DFT results

## SrCaZnBi₂ (Cmc2₁, orthorhombic)
r²SCAN+rVV10 results
mean Bader basin volume (Sr): 22.4 Å³
mean Bader basin volume (Ca): 14.8 Å³
mean Bader basin volume (Zn): 20.1 Å³
mean Bader basin volume (Bi): 48.3 Å³

## RbCaCoCl₅ (C2/c, monoclinic)
r²SCAN+U+rVV10 results
mean Bader basin volume (Rb): 28.6 Å³
mean Bader basin volume (Ca): 13.1 Å³
mean Bader basin volume (Co): 13.1 Å³
mean Bader basin volume (Cl): 35.2 Å³